{"formula": "ordered Sr0.8Ca0.2Mg", "sg": "P4/mmm", "xc": "r²SCAN", "⟨q_Bader⟩(Sr) [e]": 1.14, "⟨q_Bader⟩(Ca) [e]": 1.20, "⟨q_Bader⟩(Mg) [e]": -1.15}
{"formula": "CsNi3In5", "sg": "P6/mmm", "xc": "r2SCAN+rVV10", "shear modulus G [GPa]": 24, "Young's modulus (Y) [GPa]": 59}
{"formula": "Sr2PdPt4Ge3", "sg": "P-4m2", "xc": "r²SCAN", "electric field gradient (EFG) V_zz at strontium nuclei [×10²¹ V/m²]": 1.75, "η of the EFG at Sr": 0.28, "absolute value of eQV_zz/h at the strontium nucleus [MHz]": 12.9, "highest Sr NQR frequency [MHz]": 2.13, "electric field gradient (EFG) V_zz at palladium nuclei [×10²¹ V/m²]": -1.16, "η of the EFG at Pd": 0.00}
{"formula": "ZnMoN2", "sg": "P63/mmc", "case": "at 600 K", "xc": "r²SCAN", "median phonon group velocity (heat-carrying modes, κ_max direction) [km s⁻¹]": 2.9, "median phonon lifetime (heat-carrying modes, κ_max direction) [ps]": 1.3}
{"formula": "HoRu4B4", "sg": "I41/acd", "xc": "r²SCAN", "average interband dielectric loss factor ε″ over the 800–2500 nm band": 29}
{"formula": "wurtzite AlN", "sg": "P63mc", "case": "Ge on Al's site next to S on N's site", "xc": "r²SCAN", "relative energy of the most stable configuration found at 3.08 Å separation (q = +2, closest pair set to zero) [eV]": -0.06, "relative energy of the most stable configuration found at 3.64 Å separation (q = +2, closest pair set to zero) [eV]": -0.19, "relative energy of the most stable configuration found at 4.37 Å separation (q = +2, closest pair set to zero) [eV]": -0.25}
{"formula": "ordered Sn0.25Ge0.125Si0.625", "sg": "P-42m", "case": "+3% uniaxial strain along [110]", "xc": "PBEsol on HSE06 bands + spin-orbit coupling", "300 K electron mobility averaged over x, y and z [cm²/(V s)]": 11310, "μ_e along the stress axis at room temperature [cm²/(V s)]": 13370, "μ_n (⊥ stress, avg., 300 K) [cm²/(V s)]": 10280}
{"formula": "Ga2SbS4", "sg": "P4/nnc", "xc": "r2SCAN+rVV10", "mean atomic volume [Å3/atom]": 23}
{"formula": "AgNiScF6", "sg": "P-31c", "xc": "r2SCAN+U shifted to the HSE06 gap", "direct absorption onset at α = 1 μm⁻¹ [eV]": 5.40, "calculated blueshift of the absorption onset from the bandgap [eV]": 0.41, "direct absorption onset at α = 10 μm⁻¹ [eV]": 6.35, "linear absorption coefficient (direct transitions, 589 nm) [per μm]": 0.00, "ideal solar cell efficiency for a 0.5 μm thick absorber with direct absorption only [%]": 0.0}
{"formula": "ScCu4Au", "sg": "F-43m", "xc": "r²SCAN", "ε″ (interband, 0.5 eV)": 143, "ε″ (interband, 0.75 eV)": 48, "ε″ (interband, 1 eV)": 12, "ε″ (interband, 1.25 eV)": 6.2, "ε″ (interband, 1.5 eV)": 9.4, "ε″ (interband, 2 eV)": 19}
{"formula": "Ta3Mo7", "sg": "C2/m", "xc": "r²SCAN", "5d orbital population per Ta atom (occupied states)": 3.9, "tantalum 5d band centre (filled states only, Fermi level at zero) [eV]": -2.38, "4d orbital population per Mo atom (occupied states)": 5.2, "molybdenum 4d band centre (filled states only, Fermi level at zero) [eV]": -2.45}
{"formula": "Au3Ta6VO19", "sg": "P63/m", "xc": "r2SCAN+rVV10", "mean atomic volume [Å3/atom]": 12}
{"formula": "MgZr3Pd12", "sg": "P4/mmm", "xc": "r²SCAN", "Zr 4d projected DOS at the Fermi level (states/eV per Zr atom)": 0.36, "Pd 4d projected DOS at the Fermi level (states/eV per Pd atom)": 0.13}
{"formula": "Y6AgSe5", "sg": "C2/m", "xc": "r²SCAN", "Re(ε) at 633 nm": -6.0, "imaginary dielectric function ε_2(633 nm)": 8.7}
{"formula": "C12H18O4", "sg": "Cc", "xc": "r2SCAN+rVV10", "⟨q_Bader⟩(C) [e]": 0.24, "⟨q_Bader⟩(H) [e]": 0.10, "⟨q_Bader⟩(O) [e]": -1.15}
{"formula": "Zn2InGaO5", "sg": "P63/mmc", "case": "at 300 K", "xc": "r²SCAN", "third-order force as a percentage of the second-order force for classical thermal displacements": 17, "four-phonon percentage of the total scattering rate of heat-carrying phonons": 7, "tunnelling contribution as a percentage of thermal conductivity": 1}
{"formula": "La5V3O7S6", "sg": "Pmmn", "case": "(011) surface, ending in S over O (out of OS), V (out of VO), half a plane of La, O (out of VO), LaOS, S (out of OS) and O", "xc": "r²SCAN", "E_surf [J m-2]": 0.8}
{"formula": "lanthanum zirconate pyrochlore(111) surface", "xc": "r²SCAN", "E_surf [J m-2]": 1.1}
{"formula": "Hf3Zn", "sg": "P4/mmm", "xc": "LAK", "mean atomic volume [Å3/atom]": 21}
{"formula": "Cs2MnNb6Cl18", "sg": "R-3", "xc": "r2SCAN+U", "energy above the hull (EAH) [meV per atom]": 0.0, "crystallographic density D_x [g cm⁻³]": 3.84}
{"formula": "VFeCoZn", "sg": "F-43m", "xc": "r²SCAN", "CIE L*": 81, "color coordinate a*": -2, "CIE 1976 b* coordinate": -5, "CIE 1976 a,b chroma": 5}
{"formula": "MnMoSe4", "sg": "P-6m2", "xc": "r²SCAN", "mean combined spin moment of each Mn atom and the polarization it induces [μ_B]": 2.63}
{"formula": "Zr8C3O2", "sg": "C2/m", "xc": "r²SCAN", "electric field gradient (EFG) V_zz at oxygen nuclei [×10²¹ V/m²]": -1.81, "η of the EFG at O": 0.86, "absolute value of eQV_zz/h at the oxygen nucleus [MHz]": 1.12, "highest O NQR frequency [MHz]": 0.303}
{"formula": "Cs2SrCdCl6", "sg": "Fm-3m", "xc": "PET-MAD-S 1.6+D3(BJ) (machine-learned potential)", "lowest optical phonon frequency at Γ (imaginary shown as negative) [cm-1]": -59.71}
{"formula": "K2HfTeSe2", "sg": "Cmcm", "xc": "r2SCAN+rVV10", "absolute value of eQV_zz/h at the hafnium nucleus [MHz]": 1151, "highest Hf NQR frequency [MHz]": 239, "electric field gradient (EFG) V_zz at tellurium nuclei [×10²¹ V/m²]": -1.60, "η of the EFG at Te": 0.67, "electric field gradient (EFG) V_zz at selenium nuclei [×10²¹ V/m²]": 0.47, "η of the EFG at Se": 0.13}
{"formula": "ordered GeSe0.25S0.75", "sg": "P-1", "case": "at 300 K", "xc": "r2SCAN+rVV10", "wavenumber below which vibrational modes carry 50% of the heat current [cm-1]": 48, "wavenumber below which vibrational modes carry 90% of the heat current [cm-1]": 103}
{"formula": "Sc5MgAu6", "sg": "Immm", "xc": "r²SCAN", "ε″ (interband, 0.5 eV)": 91, "ε″ (interband, 0.75 eV)": 31, "ε″ (interband, 1 eV)": 16, "ε″ (interband, 1.25 eV)": 10, "ε″ (interband, 1.5 eV)": 7.4, "ε″ (interband, 2 eV)": 6.2}
{"formula": "largely disordered PbTa on amorphous HfO2 with 2 O/nm² between them", "xc": "r2SCAN with HSE06 band edges", "remark": "a learned potential made the glass; doubtful", "p-type SBH [eV]": 3.755}
{"formula": "Ca4AuCd3", "sg": "P4/mmm", "xc": "r²SCAN", "B_0 [GPa]": 39}
{"formula": "Sr5Ni2Bi", "sg": "I4/mcm", "xc": "r²SCAN", "calculated energy gap [eV]": 0.0}
{"formula": "MoSi", "sg": "P4/nmm", "case": "neutral B interstitial, 32-atom cell, Mo-rich", "xc": "GGA-PBEsol", "ΔE_f [eV]": 1.1}
{"formula": "Cs2Mn3Se4", "sg": "Ibam", "xc": "r2SCAN + spin-orbit coupling", "MCA constant [MJ/m³]": 0.22, "anisotropy energy E_ani [meV per magnetic atom]": 0.12}